{"compound": "(001) ScGdS3 surface", "space_group": "#62", "system": "outermost layer 2 S, subsurface S", "method": "r2SCAN", "γ_surf [J/m²]": 0.9}
{"compound": "(10-18) V3MnCl8 surface", "space_group": "#164", "method": "r²SCAN+U+rVV10", "γ_surf [J/m²]": 0.5}
{"compound": "cubic BAs", "space_group": "F-43m", "system": "(210) surface", "method": "r2SCAN", "remark": "may be polar", "γ_surf [J/m²]": 1.8}
{"compound": "(210) WNiSrBaO6 surface", "space_group": "#216", "method": "r2SCAN", "γ_surf [J/m²]": 1.2}
{"compound": "(10-10) PdMgLa surface", "space_group": "#189", "system": "outermost layer La, subsurface Pd", "method": "r2SCAN", "γ_surf [J/m²]": 1.0}
{"compound": "(11-20) LaBaTe2 surface", "space_group": "#166", "system": "film thickness 9.3 Å", "method": "PBEsol", "γ_surf [J/m²]": 0.7}
{"compound": "(11-20) SnInY surface", "space_group": "#156", "system": "film thickness 9.1 Å", "method": "MACE-MPA-0 (machine-learned potential)", "γ_surf [J/m²]": 0.5}
{"compound": "(010) ordered Hg0.5Zn0.5Se surface", "space_group": "#33", "system": "outermost layer Se, subsurface HgZn", "method": "r²SCAN+rVV10", "γ_surf [J/m²]": 0.4}
{"compound": "(2-1-16) ordered In0.5Al0.5F3 surface", "space_group": "#148", "method": "r2SCAN", "γ_surf [J/m²]": 0.9}
{"compound": "MoPd2", "space_group": "R-3m", "system": "(10-11) surface, 11.9 Å film", "method": "MEAM (force field)", "γ_surf [J/m²]": 1.9}
{"compound": "ZnCo2O4", "space_group": "Fd-3m", "system": "(111) surface, no spin", "method": "r²SCAN+U", "γ_surf [J/m²]": 2.5}
{"compound": "CaSc2In3", "space_group": "P4/mmm", "system": "(110) surface, 10.1 Å film", "method": "r2SCAN", "γ_surf [J/m²]": 0.8}
{"compound": "(0001) Ti12La14O45 surface", "space_group": "#149", "method": "r2SCAN", "γ_surf [J/m²]": 0.8}
{"compound": "(010) NbPd23Sr8O32 surface", "space_group": "#44", "method": "r2SCAN", "γ_surf [J/m²]": 1.5}
{"compound": "(0001) Ni3Co4 surface", "space_group": "#176", "system": "film thickness 9.9 Å", "method": "HSE06", "remark": "doubtful: it includes the strain energy of another functional's geometry", "γ_surf [J/m²]": 1.6}
{"compound": "(105) MgAg2GeS4 surface", "space_group": "#121", "method": "r2SCAN", "γ_surf [J/m²]": 0.5}
{"compound": "(110) Zn3AgRh2 surface", "space_group": "#123", "system": "film thickness 8.6 Å", "method": "SevenNet-0 (machine-learned potential)", "γ_surf [J/m²]": 1.3}
{"compound": "(100) rock-salt scandium monosulfide surface", "system": "outermost layer ScS, subsurface ScS", "method": "r2SCAN", "γ_surf [J/m²]": 0.6}
{"compound": "(10-10) Sn2Ga3NiY3 surface", "space_group": "#189", "system": "film thickness 18.7 Å", "method": "PBEsol", "γ_surf [J/m²]": 0.9}
{"compound": "BiCr2O5", "space_group": "P212121", "system": "(101) surface", "method": "r2SCAN", "remark": "may be polar", "γ_surf [J/m²]": 1.1}
{"compound": "(121) Sr3AsN surface", "space_group": "#62", "system": "outermost layer Sr (out of 4 Sr), subsurface 3 Sr (out of 4 Sr) and Sr", "method": "r²SCAN+rVV10", "γ_surf [J/m²]": 0.9}
{"compound": "(10-2) BiSb3S6 surface", "space_group": "#11", "method": "r²SCAN+rVV10", "γ_surf [J/m²]": 0.3}
{"compound": "(20-21) Mg5Sr surface", "space_group": "#194", "method": "r2SCAN", "γ_surf [J/m²]": 0.7}
{"compound": "Cu3Ag4", "space_group": "I4/mmm", "system": "(105) surface", "method": "r2SCAN", "γ_surf [J/m²]": 1.2}
{"compound": "(11-20) AlW2 surface", "space_group": "#164", "system": "film thickness 8.9 Å", "method": "HSE06", "remark": "doubtful: it includes the strain energy of another functional's geometry", "γ_surf [J/m²]": 2.8}
{"compound": "Mg6Bi2PN", "space_group": "Fm-3m", "system": "(100) surface, ending in half a plane of Bi over Mg", "method": "r2SCAN", "γ_surf [J/m²]": 1.0}
{"compound": "(010) Ru2Sc2Ba5O13 surface", "space_group": "#63", "method": "r2SCAN", "γ_surf [J/m²]": 0.5}
{"compound": "(010) MoZn3N4 surface", "space_group": "#31", "method": "r2SCAN", "γ_surf [J/m²]": 1.0}
{"compound": "(102) Zn2HgCs2SiTe6 surface", "space_group": "#15", "method": "r²SCAN+rVV10", "remark": "perhaps lowered by a distortion", "γ_surf [J/m²]": 0.3}
{"compound": "(121) FeMnGdO5 surface", "space_group": "#55", "method": "r2SCAN", "γ_surf [J/m²]": 1.5}
{"compound": "(301) Ti5N2 surface", "space_group": "#15", "system": "outermost layer Ti0.5N0.5 (out of Ti3N2), subsurface a half-occupied layer of Ti, a half-occupied layer of Ti, Ti2.5N1.5 (out of Ti3N2) and Ti", "method": "r2SCAN", "γ_surf [J/m²]": 2.7}
{"compound": "(100) PdHf2Ge2 surface", "space_group": "#127", "system": "film thickness 13.1 Å", "method": "r²SCAN+SOC", "γ_surf [J/m²]": 1.9}